formula; symmetry; system; method; remark; result
BaGaF5; P21; -; DFT (r2SCAN); -; calculated min. direct gap 6.95 eV
Hf4CuC2S; P-6m2, No. 187; -; DFT (r2SCAN); -; net spin magnetisation including spin-orbit coupling 0.00 μB per formula unit
ErScIn; P63/mmc, No. 194; -; DFT (r2SCAN); -; "r2SCAN work of adhesion to Al(001) 2.04 J/m2; interfacial energy with Al(001) (r2SCAN) 0.23 J/m2; wetting ratio Wad/2γ with Al(001) (r²SCAN) 0.951"
BaPdO3; P63/mmc, No. 194; -; hybrid DFT (HSE06); -; calculated band-gap energy 1.6 eV
YNiGa; Pnma, No. 62; -; DFT (r2SCAN); -; room-temperature resistivity 49 μΩ·cm
Co3CrSe4; P-43m, No. 215; -; DFT (r2SCAN); -; "rigidity modulus 23.9 GPa; Young's modulus (Y) 58.6 GPa; Poisson's ratio ν 0.23; crystal density 5.42 g/cm3; bulk modulus 36.0 GPa; Ranganathan–Ostoja-Starzewski anisotropy index 0.00"
ordered W0.5Mo0.5O3; Amm2, No. 38; (010) slab, terminated by half a plane of O over WMoO2, from the bulk band edges; hybrid DFT (HSE06); -; surface EA 6.0 eV
Ag3NbSe4; P-43m; -; r2SCAN and r2SCAN+rVV10; signs depend on the cell's orientation; Pockels tensor component r41 0.39 pm/V
ZrCo2RuB; P4/mmm, No. 123; -; DFT (r2SCAN); -; K0 206 GPa
RuPdSi4; R-3m, No. 166; -; DFT (r2SCAN); -; formation energy per atom -0.3 eV per atom
vanadium(III) oxybromide; Pmmn, No. 59; -; r2SCAN+U+rVV10 shifted to the HSE06 gap; -; "long-wavelength limit of the optical refractive index n∞ 2.07; electronic part of the relative permittivity (εel) 4.28; real refractive index (589 nm) 2.14; Δn(λ → ∞) 0.137; birefringence at 589 nm 0.149; Abbe number 18"
Au2P2TeSe3; P1, No. 1; -; HSE06+D3(BJ); -; calculated band-gap energy 0.0 eV
ZrV2O4; Cmmm, No. 65; -; r2SCAN+U; -; "largest atom-resolved magnetic moment 2.19 μ_B; Js 0.00 T; energetic preference for ferromagnetism over the lowest-lying alternative ordering -182 meV per magnetic atom"
KIn2; Imma, No. 74; -; hybrid DFT (HSE06); without LO-TO splitting; highest-frequency Γ mode without LO–TO splitting 128 cm-1
magnesite (MgCO3); R-3c; Sc on Mg's site; r2SCAN with HSE06 band edges; -; (2-/3-) triple acceptor level above the valence band 7.08 eV
MgNbZnIn; Pmmm, No. 47; -; DFT (r2SCAN); -; K0 102 GPa